Calculated properties

- Gd2ZnTiO6 in P2_1/c: DFT (r2SCAN) minimum matching area on Ge(001) within 2% lattice mismatch 129 Å², in-plane strain for the best simple epitaxial match to the germanium (001) substrate 4.5 %